Calculated properties

At the r²SCAN level, orthorhombic LaIrO3(201) surface (space group Pnma) shows a surface IP of 3.53 eV.
At the HSE06 level, tetragonal Rb2NiH4(100) surface (space group I4/mmm) (5.9 Å thick) shows a surface IP of 4.28 eV.
According to r²SCAN, tetragonal zinc aluminum selenide(001) surface (space group I-4) (outermost layer half a plane of Al, subsurface 2 Se, from the bulk band edges) has a surface IP of 7.47 eV.
At the r²SCAN level, orthorhombic germanium dioxide(100) surface (space group Pna21) (outermost layer O, subsurface Ge, O and O, from the bulk band edges) shows a surface IP of 8.44 eV.
At the HSE06 level, Tutton salt K2Ni(SO4)2·6H2O(001) surface (outermost layer H, subsurface half a plane of H, OH, 2 O, KH and SO2H, from the bulk band edges) shows a surface IP of 7.40 eV.
According to r2SCAN+rVV10, trigonal Bi4As2S3(0001) surface (space group P-3m1) (outermost layer S, subsurface Bi, from the bulk band edges) has a surface IP of 6.04 eV.
According to r2SCAN+rVV10, triclinic C24H32CuN4O6(111) surface (space group P-1) (outermost layer H, subsurface half a plane of H, C (out of CH), C (out of CH), H, half a plane of C, C, H, H (out of CH), H (out of CH), C, CO, half a plane of H and C2H3ON, from the bulk band edges) has a surface IP of 5.42 eV.
At the r2SCAN+rVV10 level, the (110) surface of HgCd2Te2Se (space group Cmc21) (ending in HgCdTeSe over Cd, from the bulk band edges) shows a surface IP of 5.46 eV.
According to r2SCAN+U, orthorhombic Sr4CoHfO8(010) surface (space group Cmmm) (outermost layer O, subsurface O and 2 Sr, from the bulk band edges) has a surface IP of 4.19 eV.
According to HSE06, monoclinic ordered CuGaTe0.5Se1.5(11-1) surface (space group C2) (outermost layer GaSe2, subsurface Cu, from the bulk band edges) has a surface IP of 5.57 eV.
At the HSE06 level, a 2D form of ordered Hf0.5Ti0.5SSe shows an IP of 6.06 eV.
At the HSE06 level, the (110) surface of Ba2ZnSi2O7 (space group C2/c) (ending in O over O and Si, from the bulk band edges) shows a surface IP of 7.58 eV.
At the HSE12 level, monoclinic NaAsS2(001) surface (space group C2/c) (11.0 Å thick) shows a surface IP of 5.76 eV.
At the HSE06 level, aluminum nitride(11-20) surface (outermost layer AlN, subsurface AlN, from the bulk band edges) shows a surface IP of 6.66 eV. Measurements on AlN (P63mc) find a surface ionisation energy of 9.5 eV (air-exposed epitaxial film, unchanged after sputter and anneal, synchrotron ARUPS).
According to r²SCAN, orthorhombic SrRh2O4(001) surface (space group Pmmn) (outermost layer half a plane of O, subsurface half a plane of Rh, Sr, half a plane of O and 4 O, from the bulk band edges) has a surface IP of 5.31 eV.
At the PBEsol level, cubic cadmium oxide(110) surface (space group Pm-3n) (8.8 Å thick) shows a surface IP of 5.77 eV.